Computed values

- Ti on ZnS(001): r²SCAN interface energy -1.67 J/m²
- RbCoZrS3 [P21/m]: r²SCAN nearest neighbours (Co–S) 2.28 Å, nearest neighbours (Zr–S) 2.53 Å, nearest neighbours (Rb–S) 3.29 Å